CsK2Li3Se3O12 [Imm2] was studied in SevenNet-0 (machine-learned potential), where its unit cell volume equals 820.2 Å³ and its number of formula units Z equals 2.

TaIrCo2 [P4/mmm] was studied in revPBE, where its unit cell volume equals 53.23 Å³ and its number of atoms in the cell equals 4.

SrAg2Se2 [I4/mmm] was studied in hybrid DFT (HSE06), where its unit cell volume equals 237.4 Å³ and its number of atoms in the cell equals 10.

Within r2SCAN+SOC, TiTaC [P3m1] is found to have a unit cell volume (3 atoms) of 40.17 Å³.

Within DFT-PBEsol, Ta2WMoAs4 [Amm2] is found to have a unit cell volume of 262.7 Å³, a number of formula units Z of 2 and a volume per atom of 16.42 Å³.

KS [P63/mmc] was studied in Hartree-Fock, where its unit cell volume (8 atoms) equals 273.0 Å³.

Within optPBE-vdW, SOF2 [P1] is found to have a unit cell volume (4 atoms) of 67.51 Å³.

Within DFT-PBEsol, BaMg2In2 [I4/mmm] is found to have a unit cell volume of 289.5 Å³, a number of formula units Z of 2 and a volume per atom of 28.95 Å³.

Within DFT (r2SCAN), PbCd3Se3S [Cm] is found to have a unit cell volume of 461.8 Å³ and a number of formula units Z of 2.

Within DFT (r2SCAN), Ti2FeCo3 [R-3m] is found to have a unit cell volume (hexagonal axes, 18 atoms) of 228.6 Å³.

Within HSE06+D3, (SF3)(BF4) [P31] is found to have a unit cell volume of 424.4 Å³ and a number of atoms in the cell of 27.

NaCu2VSe4 [P1] was studied in r2SCAN+rVV10, where its unit cell volume equals 375.8 Å³, its number of atoms in the cell equals 16 and its volume per atom equals 23.49 Å³.

Within PET-MAD-S 1.6 (machine-learned potential), GaAlP2 [P-4m2] is found to have a unit cell volume of 81.57 Å³ and a number of atoms in the cell of 4.

Within DFT (r2SCAN), Fe2Pd6Au [C2/m] is found to have a unit cell volume (18 atoms) of 265.5 Å³.

MnCoPt6Pd2Ni2 [Pm] was studied in DFT-PBEsol, where its unit cell volume (12 atoms) equals 165.2 Å³ and its volume per atom equals 13.77 Å³.

Within PBE0, YAg [Pm-3m] is found to have a unit cell volume (2 atoms) of 48.38 Å³.

Sc3InN4 [R-3m] was studied in DFT-PBE, where its unit cell volume (hexagonal axes) equals 285.8 Å³ and its number of atoms in the cell equals 24.

CdHg3Se2Te2 [Pm] was studied in MACE-MPA-0 (machine-learned potential), where its unit cell volume equals 271.1 Å³ and its number of formula units Z equals 1.

Within DFT-PBE, LiGa2SbO6 [R3] is found to have a unit cell volume (hexagonal axes) of 314.1 Å³ and a number of atoms in the cell of 30.

YMo2N5 [P4212] was studied in DFT (r2SCAN), where its unit cell volume equals 517.8 Å³ and its number of formula units Z equals 4.

Within hybrid DFT (HSE06), Na2Si2O5 [Pbcn] is found to have a unit cell volume (Z = 4) of 488.2 Å³.

Within PET-OMat-S (machine-learned potential), ErTaO4 [P2/c] is found to have a unit cell volume of 148.5 Å³ and a number of atoms in the cell of 12.

Within DFT-PBEsol, ZrPd5Zn [P4/mmm] is found to have a unit cell volume (Z = 1) of 110.7 Å³.

Within DFT (r2SCAN), NbCu3 [P4/nmm] is found to have a unit cell volume (Z = 2) of 105.3 Å³ and a volume per atom of 13.16 Å³.